Computed values

* Bi2CrZr3Hf3 (P-62m, hexagonal): r²SCAN magnetic moment per atom 0.29 μB per atom
* GaBeSiN3 (Cc, monoclinic): HSE magnetic moment per atom 0.00 μB per atom